First-principles data

compound & space group & system & method & remark & result \\
\hline
Hf3Rh2Ga3 & P-62m & - & r²SCAN & - & electric field gradient V$_{zz}$ at Hf 21.9 ×10²¹ V/m²; η$_Q$(Hf) 0.34; magnitude of C$_Q$(Hf) 1782 MHz; highest Hf NQR frequency 377 MHz; electric field gradient V$_{zz}$ at Rh 11.6 ×10²¹ V/m²; η$_Q$(Rh) 0.00 \\
KGaGe & P6$_3$/mmc & - & r²SCAN & doubtful & lowest zone-centre optic mode frequency (negative when imaginary) 44.05 cm^-1 \\
Ti$_6$O$_2$N & Pnnm & - & r²SCAN & - & unscreened free-carrier plasma energy ħω_p 2.38 eV; minimum principal-axis bare plasma energy ħω_p,min 1.94 eV; energy of the lowest-lying plasmon 9.66 eV; α$_s$ (opaque sample) 47 %; T$_{lum}$ (film thickness 10 nm) 23 %; bandwidth of hyperbolic dispersion 0.00 eV \\
FeIr4Ga3 & P4/mmm & - & r²SCAN & - & lightness in the CIE L*a*b* color space 75; a* value 0.00; b* coordinate in CIELAB colour space -1; chroma (C*$_{ab}$) 1 \\
MoPd$_3$Cu$_2$ & P4/mmm & - & r²SCAN & - & compression modulus 196 GPa \\
Pd$_8$AuAs$_2$ & C2/m & - & r²SCAN & - & C$_{abs}$/V of a small sphere in water (400–700 nm) 19 μm²/μm³; C$_{abs}$/V of a small sphere in water (700–1350 nm) 5.3 μm²/μm³ \\
KMgBO$_3$ & P2$_1$3 & - & HSE06 & - & calculated direct gap E$_g$^dir 6.38 eV; calculated band gap with SOC 6.22 eV \\
Mo3SSe3 & R-3 & random alloy & r²SCAN & - & ΔE$_f$ -0.65 eV/atom \\
Ta2VC2 & C2/m & - & r²SCAN & - & mean Ta Bader volume 13.3 Å3; mean V Bader volume 11.2 Å3; mean C Bader volume 11.2 Å3 \\
Mn$_2$CoPt & P4/mmm & - & r²SCAN & - & compression modulus 186 GPa \\
TiPtP & P$\bar{6}$2m & - & r²SCAN & - & wavelength of the reflectance dip 390 nm; reflectivity at the dip 43 % \\
Mn$_2$Co$_3$Al & Cmmm & j: 0.38, double counting: fixed, bands: r2scan, kelvin: 600 & r²SCAN+DMFT at 600 K with J = 0.38 eV and a fixed double counting, paramagnetic & - & DMFT-calculated electronic gap of the paramagnet 0.0 eV; max. long-lived local moment m$_z$ (DMFT, PM phase) 0.90 μB; maximum root-mean-square z component of the instantaneous local moment in DMFT 1.98 μB \\